Calculated properties

When CaSc2Ti2Rh5 in #123 is calculated with r2SCAN, the spin polarisation of the current, negative for the minority spin is 0.00 %, the lowest plasma frequency of any direction is 3.16 eV, the highest plasma frequency of any direction is 4.43 eV, the resistivity times mean free path is 17.6 10⁻¹⁶ Ω m², the resistivity times mean free path, along the best axis is 12.1 10⁻¹⁶ Ω m² and the resistivity times mean free path, along the worst axis is 22.8 10⁻¹⁶ Ω m².